First-principles data

tantalum titanium nitride (TaTiN₂) (P31m) | PBEsol+DMFT | electronic specific heat coefficient 4.716 mJ/(mol K²)
iron silicide (FeSi₂) (P6/mmm) | PBEsol+DMFT | electronic specific heat coefficient 50.01 mJ/(mol K²)